Simulation summary

Calculations on C₈H₇Br₃N₂O₃ [P1̄] with r2SCAN+rVV10 yield an energy offset between the first and second valence bands of 0.25 eV.
Calculations on Sc₆InAl₅ [Immm] with r²SCAN yield a minimum scandium–aluminum bond distance d_min of 2.92 angstrom and a minimum scandium–indium bond distance d_min of 2.97 angstrom.
Calculations on ZnIn₃AsTe₄ [P1] with PBEsol (remark: doubtful) yield a mean clamped-ion dielectric constant of 11.74 and a directionally averaged long-wavelength refractive index of 3.426.
With r²SCAN, we obtain for LaRh₆Si₄ [P6̄m2] a density of states at the Fermi level of 0.31 per eV per atom.
Calculations on Nb₂Mo₃ [I4/mmm] with r²SCAN yield a real part of the dielectric constant at a wavelength of 633 nm of -3.2 and an imaginary relative permittivity (2nk) at 633 nm of 29.
With r²SCAN, we obtain for V₄MoCr₃ [Pmmm] an Im ε_inter at ħω = 3 eV of 29 and an Im ε_inter at ħω = 5 eV of 10.
Calculations on Se-Te-Ge-As glass (29 at.% Te, 24 at.% Ge and 7 at.% As, balance Se) with r2SCAN+rVV10 (remark: a learned potential made the glass) yield a harmonic lattice specific heat CV at 500 K of 0.269 J/(g K) and a harmonic lattice specific heat CV at 600 K of 0.270 J/(g K).
With r²SCAN, we obtain for MgZr4Zn3 [P4/mmm] a ΔEf of -0.20 eV per atom.
Calculations on migration of the I vacancy in KI (rock-salt, 1+ charge state) with HSE06 yield a 1NN hop barrier (d = 5.02 Å) of 0.62 eV.
Calculations on W₃RuIr₂ [P4/mmm] with r²SCAN yield a modulus of elasticity in shear of 184 GPa, a Young's modulus E of 469 GPa, a lateral contraction ratio ν of 0.28, a mass density of 19.3 g/cm³, a bulk modulus of 349 GPa and an elastic anisotropy (universal index) of 0.69.
With SevenNet-l3i5 (machine-learned potential), we obtain for La₂TiZnSb₂O₂ [P4̄m2] a frequency of the lowest Γ-point optical mode (negative values denote imaginary frequencies) of 42.46 1/cm.
With PBEsol, we obtain for the (100) surface of SrRuRhP2 [I-4m2] (5.9 Å film) a N(E) within ~0.2 eV of EF of 0.704 states/eV per atom.
With AM05, we obtain for ordered InAs₀.₆Sb₀.₄ [R3m] (remark: doubtful: it includes the strain energy of another functional's geometry) a ΔEf of -0.14 eV per atom.
Calculations on alpha-Co [P6₃/mmc] (T/K = 600) with r²SCAN (remark: metallic, and in good metals electrons carry most of the heat; the lattice part leaves out scattering by electrons, so may be too high) yield a phononic part of the thermal conductivity for heat flow along the crystallographic a axis of 9.5 W/m·K, a LTC along the b-axis of 9.5 W/m·K and a lattice thermal conductivity κl in the c direction of 7.9 W/m·K.
With r²SCAN, we obtain for CdSe₂O₅ [C2/c] a pressure coefficient of the band gap dE_g/dP of 70.3 meV/GPa, a calculated dE_g/d ln V of -2.23 eV, a calculated V(∂Eg^dir/∂V) of -0.95 eV and a bulk modulus of 31.7 GPa.
With HSE06, we obtain for In₃GaP₃As [Pm] ((001) biaxial strain, ε = -2.25%) a frequency of the lowest Γ-point optical mode (negative values denote imaginary frequencies) of 57.81 1/cm.
With r²SCAN, we obtain for Y₃Ru₄Si₁₂ [Cmce] an Y 4d partial density of states at the Fermi level per eV per Y atom of 0.30, a Ru 4d partial density of states at the Fermi level per eV per Ru atom of 0.29 and a Si 3p partial density of states at the Fermi level per eV per Si atom of 0.11.
With HSE06 with spin–orbit coupling, we obtain for electrons in the conduction band of Sc₂Se₃ [C2/m] a 600 K Seebeck coefficient when doped to 1e+18 carriers per cubic centimeter of -593 uV/K, a 600 K Seebeck coefficient when doped to 1e+19 carriers per cubic centimeter of -396 uV/K, a 600 K Seebeck coefficient when doped to 1e+20 carriers per cubic centimeter of -208 uV/K and a 600 K Seebeck coefficient when doped to 1e+21 carriers per cubic centimeter of -62 uV/K.
With r²SCAN, we obtain for Ge4Te5 [P-3m1] a volume per atom of 29.1 Å³ per atom.
Calculations on MnSe [P-3m1] (+2% biaxial strain in the (0001) plane) with r²SCAN yield a magnetic moment per atom of 0.00 μB per atom.
Calculations on P213 PdGa(100) on Cmcm InI(010) with r2SCAN+rVV10 (remark: this method failed a lab check: work of separation) yield a work per unit area to separate the interface into two free surfaces of 0.88 J/m2.
With r2SCAN+rVV10, we obtain for Sn₂Sb₂Te₅ [P3̄m1] a F_vib including zero-point energy at 50 K of 14 meV/atom, a F_vib including zero-point energy at 100 K of 5 meV/atom, a F_vib including zero-point energy at 200 K of -28 meV/atom, a F_vib including zero-point energy at 298 K of -73 meV/atom, a F_vib including zero-point energy at 600 K of -256 meV/atom and a F_vib including zero-point energy at 1000 K of -560 meV/atom.
Calculations on K₂BaSbH [P4/mmm] with r2SCAN+rVV10 shifted to the HSE06 gap yield an ordinary refractive index at 589 nm of 3.05 and a refractive index nc at 589 nm of 2.73.
Calculations on the K₂Pt(111)/Bi₂Te₃(0001) interface with r2SCAN+rVV10 yield a work per unit area to separate the interface into two free surfaces of 0.29 J/m2 and a smallest cross-interface atomic separation of 3.36 angstrom.